Ga2O3(0001) [R-3c]/Bi2GeTe4(0001) [R-3m] interface / r2SCAN+rVV10 with HSE06 band edges / VBM of Ga2O3 relative to Bi2GeTe4: -2.16 eV
(5-4-13)-oriented rhombohedral RhNb8 surface [R-3] / r²SCAN / work function: 3.8 eV
monoclinic ordered PbZr0.5Ti0.5O3 [Cm] / r²SCAN / second-order elastic constant C46: 9.9 GPa
θ-Al2O3 / r2SCAN with HSE06 band edges (remark: only lower bounds) / p-type Fermi-level pinning energy relative to the valence band maximum: 0.48 eV / n-type Fermi-level limit below the conduction band edge: 0.47 eV
triclinic PuIn2CsBr6 [P1] / HSE06 / theoretical lowest direct bandgap: 2.75 eV
PdAu2 [R-3m] / r²SCAN / ε″ (interband, 3 eV): 9.6 / ε″ (interband, 5 eV): 4.6
rhombohedral GaLiRb2F6 [R-3m] / r²SCAN / in-plane (ab) hole effective mass: 8.5 m_e
Zn4STe3 [Amm2], Se substituting for Te (site 1 of 2), 1 in 12 / r2SCAN+SOC / theoretical largest gap near EF: 0.746 eV / theoretical HOMO-LUMO gap: 0.746 eV